{"compound": "MnRuPdSn", "space_group": "I-4m2", "method": "r²SCAN", "sizes of spin moments (with spin-orbit coupling, Mn) [μB]": 3.98}
{"compound": "YbNb(BO3)2", "space_group": "R-3", "method": "r²SCAN", "sizes of spin moments (with spin-orbit coupling, Yb) [μB]": 0.33, "sizes of spin moments (with spin-orbit coupling, Nb) [μB]": 0.74, "net spin moment (with spin-orbit coupling) [μB per formula unit]": 1.11}
{"compound": "FeZnSb6", "space_group": "C2/m", "method": "r²SCAN+rVV10", "sizes of spin moments (with spin-orbit coupling, Fe) [μB]": 1.26}
{"compound": "MnNi4Pt5", "space_group": "Pmmm", "method": "r²SCAN", "sizes of spin moments (with spin-orbit coupling, Mn) [μB]": 3.92, "sizes of spin moments (with spin-orbit coupling, Ni) [μB]": 0.93, "net spin moment (with spin-orbit coupling) [μB per formula unit]": 0.60}
{"compound": "Sr2BiCmO6", "space_group": "P21/c", "method": "r²SCAN", "sizes of spin moments (with spin-orbit coupling, Cm) [μB]": 6.08}
{"compound": "ZrTiCoIr", "space_group": "F-43m", "method": "r²SCAN", "sizes of spin moments (with spin-orbit coupling, Co) [μB]": 1.67, "sizes of spin moments (with spin-orbit coupling, Ir) [μB]": 0.19, "net spin moment (with spin-orbit coupling) [μB per formula unit]": 1.74}
{"compound": "Mn2IBrCl2", "space_group": "R3m", "method": "r²SCAN+U+rVV10", "sizes of spin moments (with spin-orbit coupling, Mn) [μB]": 4.51}
{"compound": "Rb5Np2F12", "space_group": "P-1", "method": "r²SCAN+U", "sizes of spin moments (with spin-orbit coupling, Np) [μB]": 2.88, "net spin moment (with spin-orbit coupling) [μB per formula unit]": 6.74}
{"compound": "CdZnMnTe3", "space_group": "Imm2", "method": "r²SCAN+rVV10", "sizes of spin moments (with spin-orbit coupling, Mn) [μB]": 4.32}
{"compound": "RbPbMn2I8", "space_group": "P-3", "method": "r²SCAN+U+rVV10", "sizes of spin moments (with spin-orbit coupling, Mn) [μB]": 4.44, "net spin moment (with spin-orbit coupling) [μB per formula unit]": 9.10}
{"compound": "β-Pu2O3", "method": "r²SCAN", "sizes of spin moments (with spin-orbit coupling, Pu) [μB]": 4.15, "net spin moment (with spin-orbit coupling) [μB per formula unit]": 9.70}
{"compound": "NaCeTe2", "space_group": "R-3m", "method": "r²SCAN+rVV10", "sizes of spin moments (with spin-orbit coupling, Ce) [μB]": 1.03}
{"compound": "TlMnVF6", "space_group": "C2", "method": "r²SCAN+U", "sizes of spin moments (with spin-orbit coupling, Mn) [μB]": 4.27, "sizes of spin moments (with spin-orbit coupling, V) [μB]": 1.55, "net spin moment (with spin-orbit coupling) [μB per formula unit]": 7.00}
{"compound": "RaCm2Si2S8", "space_group": "Cc", "method": "r²SCAN+rVV10", "sizes of spin moments (with spin-orbit coupling, Cm) [μB]": 6.55, "net spin moment (with spin-orbit coupling) [μB per formula unit]": 13.67}
{"compound": "V4AlSn", "space_group": "Cmmm", "method": "r²SCAN", "sizes of spin moments (with spin-orbit coupling, V) [μB]": 1.35}
{"compound": "Bi2CuPdO6", "space_group": "P21/c", "method": "r²SCAN+U", "sizes of spin moments (with spin-orbit coupling, Cu) [μB]": 0.63}
{"compound": "TaMnRuGa", "space_group": "F-43m", "method": "r²SCAN", "sizes of spin moments (with spin-orbit coupling, Mn) [μB]": 3.29}
{"compound": "Cs3NaIrO4", "space_group": "C2/c", "method": "r²SCAN", "sizes of spin moments (with spin-orbit coupling, Ir) [μB]": 1.12, "sizes of spin moments (with spin-orbit coupling, O) [μB]": 0.26}
{"compound": "IrSbXeF12", "space_group": "Cc", "method": "r²SCAN+rVV10", "sizes of spin moments (with spin-orbit coupling, Ir) [μB]": 0.80}
{"compound": "TaVSb4", "space_group": "Cm", "method": "r²SCAN", "sizes of spin moments (with spin-orbit coupling, V) [μB]": 0.51}
{"compound": "Na2CrPa2Se6", "space_group": "P-1", "method": "r²SCAN+rVV10", "sizes of spin moments (with spin-orbit coupling, Cr) [μB]": 3.58, "sizes of spin moments (with spin-orbit coupling, Pa) [μB]": 0.84}
{"compound": "BaMnPuO6", "space_group": "P-31c", "method": "r²SCAN", "sizes of spin moments (with spin-orbit coupling, Mn) [μB]": 2.44, "sizes of spin moments (with spin-orbit coupling, Pu) [μB]": 1.91, "net spin moment (with spin-orbit coupling) [μB per formula unit]": 4.88}
{"compound": "NaBaNpCl6", "space_group": "P-31c", "method": "r²SCAN+U", "sizes of spin moments (with spin-orbit coupling, Np) [μB]": 3.58, "net spin moment (with spin-orbit coupling) [μB per formula unit]": 3.88}
{"compound": "MnRh3Pt12", "space_group": "P4/mmm", "method": "r²SCAN", "sizes of spin moments (with spin-orbit coupling, Mn) [μB]": 4.07, "net spin moment (with spin-orbit coupling) [μB per formula unit]": 2.15}